According to r2SCAN meta-GGA, LiCrGeO4 in Imma, orthorhombic has a magnetic moment per atom of 0.00 Bohr magnetons per atom.

According to r2SCAN meta-GGA, Cd2Sb2O7 (cadmium pyroantimonate) in Fd-3m, cubic has a density of 7.06 g/cm3, an energy above the lowest-energy combination of other phases of -56 meV per atom and an atomisation energy per atom of 4.01 eV atom⁻¹.

According to r2SCAN+rVV10, CsNbPo3 in P63/mmc has a magnetic moment per atom of 0.00 Bohr magnetons per atom.

According to HSE06 hybrid DFT, a neutral mercury vacancy defect in cadmium mercury sulfide Cd2HgS3 in I-4m2, tetragonal (30-atom supercell at +1% (001) epitaxial strain) has a calculated width of the largest electronic gap close to EF of 1.635 eV and a calculated ε(lowest unoccupied) − ε(highest occupied) of 0.000 eV.